DFT results

Ba2TiSi2O8 [P4bm] by HSE06 → unit cell volume (26 atoms) 383.2 Å³
ScGe2VSe6 [Fdd2, #43] by r2SCAN+rVV10 → unit cell volume (Z = 8) 1925 Å³
monoclinic ZrO2 [P21/c] by SevenNet-l3i5 (machine-learned potential) → unit cell volume (Z = 4) 146.8 Å³, volume per atom 12.24 Å³
Be6S5O [P31m, #157] by PBEsol → unit cell volume 152.9 Å³, number of formula units Z 1
VCaO2 [C2/m, #12] by r2SCAN → unit cell volume (8 atoms) 92.91 Å³
gallium mononitride by PBE → unit cell volume (4 atoms) 47.06 Å³, volume per atom 11.76 Å³
Lu2S2Te [Immm, #71] by PBEsol → unit cell volume (10 atoms) 272.4 Å³
ScSrC4 [C2/m, #12] by PBEsol → unit cell volume 167.2 Å³, number of formula units Z 2